Calculated properties

## V<sub>2</sub>SBr<sub>4</sub> (space group C2/c), bands: pbesol
constrained RPA (on PBEsol's bands without spin) results
partially screened Coulomb interaction U of the frontier d bands (cRPA): 2.5 eV
Hund's exchange J<sub>H</sub> of the frontier d bands from constrained RPA: 0.35 eV
correlation strength U/W of the frontier d bands from constrained RPA: 2.17
energy cost of moving an electron between two ions divided by the hopping broadening of its orbitals: 1.41

## CsVCl<sub>3</sub> (space group P6<sub>3</sub>/mmc)
constrained RPA (on PBEsol's bands without spin) results
partially screened Coulomb interaction U of the frontier d bands (cRPA): 4.3 eV
Hund's exchange J<sub>H</sub> of the frontier d bands from constrained RPA: 0.40 eV
correlation strength U/W of the frontier d bands from constrained RPA: 1.47
energy cost of moving an electron between two ions divided by the hopping broadening of its orbitals: 5.77

## NaV2O2F5 (space group I4/mmm), bands: r2scan
constrained RPA (on r²SCAN's bands without spin) results
partially screened Coulomb interaction U of the frontier d bands (cRPA): 6.3 eV
correlation strength U/W of the frontier d bands from constrained RPA: 5.47
energy cost of moving an electron between two ions divided by the hopping broadening of its orbitals: 5.69